First-principles data

1. rhombohedral CdGe<sub>6</sub>Te<sub>7</sub> (No. 146), temperature: 300: r2SCAN+rVV10 LTC in the direction of easiest heat flow at 300 K from the phonon Boltzmann equation at the r2SCAN level 1.04 W/m·K, average lattice thermal conductivity κ<sub>L</sub> at 300 K without isotope scattering (Boltzmann transport equation, r2SCAN) 0.92 W/m·K, proportion of heat-carrying phonon scattering due to four-phonon interactions in an r2SCAN BTE calculation at 300 K 16.0 %, phonon mean-free-path at a normalised accumulated thermal conductivity of 0.5 at 300 K (Peierls–Boltzmann equation, r²SCAN) 9.0 nm, lattice thermal conductivity along the a axis at 300 K from the Boltzmann transport equation with r2SCAN 1.04 W/m·K, b-axis lattice thermal conductivity at 300 K from the Boltzmann transport equation with r2SCAN 1.04 W/m·K
2. orthorhombic ScCoIn<sub>2</sub> (No. 63): DFT-r2SCAN minimum Co–In interatomic distance 2.66 Å, minimum Sc–Co interatomic distance 2.69 Å
3. rhombohedral SnGeTe<sub>2</sub> (No. 160), Ge-site As, at the chemical potential limit most favorable to the defect: r2SCAN+rVV10 with HSE06 band edges (remark: further charges may be stable) E<sub>form</sub> (E<sub>F</sub> at midgap) 0.72 eV
4. amorphous Ge42S33Se25: r2SCAN+rVV10 (remark: a learned potential made the glass) density 3.895 g/cm³, E 26.445 GPa, mean coordination number ⟨r⟩ 2.787, mean bond distance 2.347 Å, ΔE<sub>f</sub> -0.205 eV/atom
5. triclinic C<sub>16</sub>H<sub>18</sub>Cl<sub>2</sub>N<sub>4</sub> (No. 2): r2SCAN+rVV10 mean net atomic charge of C from Bader analysis 0.28 e, mean net atomic charge of H from Bader analysis 0.04 e, mean net atomic charge of N from Bader analysis -1.19 e, mean net atomic charge of Cl from Bader analysis -0.24 e
6. tetragonal Pd<sub>6</sub>AgZn (No. 123): DFT-r2SCAN DOS at the Fermi level 1.03 per eV per atom
7. tetragonal Ca<sub>2</sub>ScTaO<sub>6</sub> (No. 123): r2SCAN+D3(BJ)-ATM atomic volume 12.8 Å³ per atom
8. hexagonal Y<sub>3</sub>HfBi<sub>5</sub> (No. 193): r2SCAN+rVV10 imaginary part of the interband dielectric function at 3 eV 16, imaginary part of the interband dielectric function at 5 eV 9.4